Calculated properties

dititanium carbide (space group Pbcn, orthorhombic)
functional: PET-OMAD-S (machine-learned potential)
unit cell volume (12 atoms): 152.6 Å³

SrCuC (space group P-1, triclinic)
functional: r²SCAN
unit cell volume: 1338 Å³
number of atoms in the cell: 72

luzonite-type In0.25Ga0.75As
functional: revTPSS
unit cell volume: 193.8 Å³
number of atoms in the cell: 8

TlGeTe3 (space group P21/m)
functional: PBEsol
unit cell volume: 292.7 Å³
number of atoms in the cell: 10

In2Al3AsP4 (space group R3m, rhombohedral)
functional: PET-OMAD-S (machine-learned potential)
unit cell volume (hexagonal axes): 685.1 Å³
number of atoms in the cell: 30
volume per atom: 22.84 Å³

PdTeSe (space group P21/c, monoclinic)
functional: rVV10
unit cell volume (12 atoms): 286.9 Å³

EuZn2Ge2 (space group I4/mmm, tetragonal)
functional: PBE
unit cell volume: 200.5 Å³
number of formula units Z: 2

Cs3SrPb2Cl9 (space group P-3m1, trigonal)
functional: PBEsol
unit cell volume (15 atoms): 532.8 Å³

Ni4CuAl3 (space group P4/mmm, tetragonal)
functional: MACE-MPA-0 (machine-learned potential)
unit cell volume (8 atoms): 94.76 Å³
volume per atom: 11.84 Å³

CaMg2As2 (space group P-3m1)
functional: PBEsol
unit cell volume: 114.7 Å³
number of formula units Z: 1

TaMoS2Te2 (space group P-6m2)
functional: rev-vdW-DF2
unit cell volume (Z = 1): 129.3 Å³
volume per atom: 21.54 Å³

Mg3Be3Zn2S8 (space group C2/m, monoclinic)
functional: PBE
unit cell volume: 560.4 Å³
number of atoms in the cell: 32

half-Heusler HfPtSn
functional: PET-OMat-S (machine-learned potential)
unit cell volume (12 atoms): 259.6 Å³

spinel tin nitride
functional: r²SCAN
unit cell volume: 739.2 Å³
number of formula units Z: 8

TaAl5 (space group P4/mmm, tetragonal)
functional: HSE06
unit cell volume (Z = 1): 98.83 Å³

Pt2IrTeSe5 (space group Cm, monoclinic)
functional: r²SCAN
unit cell volume: 390.1 Å³
number of formula units Z: 2
volume per atom: 21.67 Å³